## Ni₄Li₂O₅ (P3̄m1)
r2SCAN+U+rVV10 results
formation enthalpy: -1.43 eV atom⁻¹

## Pt₃MnSe₈ (R3̄m)
r2SCAN+rVV10 results
formation enthalpy: -0.47 eV atom⁻¹

## SrNb2O4 (Pbcm)
DFT (r2SCAN) results
formation enthalpy: -2.90 eV atom⁻¹

## PdTi₂N (R3̄m)
hybrid DFT (HSE06) results
remark: doubtful: it includes the strain energy of another functional's geometry
formation enthalpy: -1.26 eV atom⁻¹

## hexagonal terbium indate (P6₃cm)
vdW-DF2 results
formation enthalpy: -2.82 eV atom⁻¹

## BeZn₄S₅ (I4̄m2)
DFT (r2SCAN) results
formation enthalpy: -1.01 eV atom⁻¹

## AuIn₃Ag₈ (R3m)
PET-MAD-S 1.6 (machine-learned potential) results
formation enthalpy: 0.08 eV atom⁻¹

## CuSc₃O (P4/mbm)
DFT (r2SCAN) results
formation enthalpy: -1.40 eV atom⁻¹